First-principles data

wurtzite magnesium sulfide / AM05 / volume of the unit cell (4 atoms): 90.91 Å³
Hf3K2O8 (P21/m, #11) / hybrid DFT (HSE06) / volume of the unit cell (26 atoms): 388.4 Å³
Ga3Pt3Sc (R-3, #148) / DFT (r2SCAN) / unit cell volume (hexagonal axes, Z = 6): 694.9 Å³
GaTi2 (I4/mmm, #139) / DFT (PBEsol) / unit-cell volume: 94.94 Å³ / number of atoms in the cell: 6
Ge2SiSn (R3m, #160) / DFT (PBEsol) / cell volume V (hexagonal axes): 297.1 Å³ / number of formula units Z: 3
CdNa6S4 (P63mc, #186) / PET-OMat-S (machine-learned potential) / unit-cell volume (22 atoms): 515.3 Å³
Sc3AuGa3Ge2 (P-62m) / SG4 / unit cell volume (Z = 1): 159.0 Å³
PtSi2Zr2 (Immm, #71) / PET-MAD-S 1.6 (machine-learned potential) / volume of the conventional unit cell: 169.0 Å³ / number of atoms in the cell: 10 / volume per atom: 16.90 Å³
HgBa2Ca2Zn3O8 (P4/mmm) / DFT (PBEsol) / volume of the unit cell: 239.4 Å³ / number of formula units Z: 1
half-Heusler PdSbSc / DFT (r2SCAN) / volume of the conventional unit cell: 255.6 Å³ / number of formula units Z: 4 / volume per atom: 21.30 Å³
Fe3CoNi4 (C2/m) / MACE-MPA-0 (machine-learned potential) / unit cell volume: 181.3 Å³ / number of formula units Z: 2
magnesium cobaltite (Pmmn, #59) / MACE-MPA-0 (machine-learned potential) / unit cell volume (28 atoms): 280.9 Å³
Al2LaLuO6 (I-42m, #121) / DFT (PBE) / unit cell volume (Z = 2): 213.3 Å³ / volume per atom: 10.67 Å³
Ni3Rh2 (Immm, #71) / r2SCAN+rVV10 / cell volume: 119.7 Å³ / number of formula units Z: 2
AlLaMgY (Imm2, #44) / r2SCAN+SOC / unit-cell volume (Z = 2): 216.6 Å³
AuBrClNa (R3m, #160) / DFT (PBE) / cell volume V (hexagonal axes): 365.3 Å³ / number of formula units Z: 3 / volume per atom: 30.44 Å³
Fe4HfZr (P-3m1, #164) / DFT (r2SCAN) / volume of the unit cell: 177.2 Å³ / number of formula units Z: 2 / volume per atom: 14.76 Å³
Ni5Se8 (F-43m) / r2SCAN+rVV10 / cell volume (52 atoms): 950.6 Å³ / volume per atom: 18.28 Å³
Cd4Mg6O9Ti8 (P-3m1, #164) / DFT (r2SCAN) / unit cell volume: 337.2 Å³ / number of atoms in the cell: 27
BaMnNa2O8P2 (P-3m1, #164) / r2SCAN+U / unit-cell volume: 178.9 Å³ / number of formula units Z: 1
BiSb3Te6 (Cm, #8) / PET-OMAD-S+D3(BJ) (machine-learned potential) / conventional cell volume (Z = 2): 611.4 Å³ / volume per atom: 30.57 Å³
CoIr2Al4 (C2/m) / DFT (PBEsol) / unit cell volume (14 atoms): 201.2 Å³ / volume per atom: 14.37 Å³
tungstenite (tungsten disulfide) (P63/mmc, #194) / PET-OMat-S+D3(BJ) (machine-learned potential) / volume of the conventional unit cell (6 atoms): 105.8 Å³ / volume per atom: 17.63 Å³
Sr2Zn3Ge (Pmm2) / DFT (r2SCAN) / volume of the conventional unit cell (6 atoms): 150.0 Å³ / volume per atom: 25.00 Å³